DFT results

We ran r2SCAN meta-GGA on La1 Ni2 P2 (101) [I4/mmm, tetragonal] (P termination above Ni) and found that its surface formation energy is 1.1 J/m².